First-principles data

amorphous Si₀.₆₁Bi₀.₃₉O₁.₈₀₅ by r²SCAN+rVV10 (remark: a learned potential made the glass) → harmonic lattice specific heat C_V at 500 K 0.458 J/(g K), harmonic lattice specific heat C_V at 600 K 0.481 J/(g K)